Computed values

At the PET-OMat-S (machine-learned potential) level, TaNiAl [Imma] shows a volume of 14.1 A^3/atom. According to r2SCAN+U, cubic K2MnVF6 [No. 225] has an elastic constant C11 of 146 GPa, an elastic constant C12 of 37.6 GPa and an elastic constant C44 of 24.2 GPa. At the r2SCAN+rVV10 level, YTeSe [C2/m] shows a formation energy of -1.63 eV per atom. At the r²SCAN level, tetragonal Ba2Zn4AlSi3 [No. 115] shows a volume of 20.8 A^3/atom. At the r²SCAN level, a neutral In-site vacancy (site 2 of 2) in monoclinic Sc4In2AlN7 [No. 8] (42-atom cell) (remark: doubtful: the moment doesn't fit the electron count, so bands are partly filled on this k-mesh) shows a total spin magnetic moment of the cell of 2.296 μB and a largest on-site spin moment of 0.467 μB. According to HSE06@PBE, Na4HgP2 [R-3m] (+1.5% uniaxial strain along [0001]) has a computed band gap Eg of 1.55 eV. At the LDA level, SnSi3 [Pmmn] (-2.25% biaxial strain in the (010) plane, other dimensions held) shows a lowest optical-branch frequency at the BZ center (negative for an imaginary mode) of 66.43 1/cm. At the r²SCAN level, orthorhombic Pd2Cu2Zn7 [No. 44] shows a width of the photon-energy range with hyperbolic dispersion of 0.00 eV and an average interband ε₂ between 800 and 2500 nm of 35. At the r²SCAN level, CrCoGe [Pnma] shows a principal EFG component Vzz at the Cr site of -0.62 ×10²¹ V/m², an EFG asymmetry parameter η at the Cr site of 0.29, a magnitude of CQ(Cr) of 2.24 MHz, a highest Cr NQR frequency of 1.14 MHz, a principal EFG component Vzz at the Co site of -1.93 ×10²¹ V/m² and an EFG asymmetry parameter η at the Co site of 0.18. According to r2SCAN+rVV10, monoclinic La4N2Te2Se [No. 12] (at 600 K) has an a-axis lattice thermal conductivity of 1.1 W m-1 K-1, a lattice thermal conductivity κl in the b direction of 2.2 W m-1 K-1 and a c-axis phonon thermal conductivity kph of 0.95 W m-1 K-1. At the HSE level, monoclinic Ra2AlCmO5 [No. 11] shows a computed min. direct gap of 3.85 eV and a computed SOC-corrected band gap of 3.44 eV. At the r²SCAN level, Hf2RhIrAs2 [Pm] shows a hole effective mass at 3° from the c* axis of 0.38 m_e, a valence-band hole effective mass at an angle of 3° to a of 0.41 m_e and a hole effective mass along b of 0.42 m_e.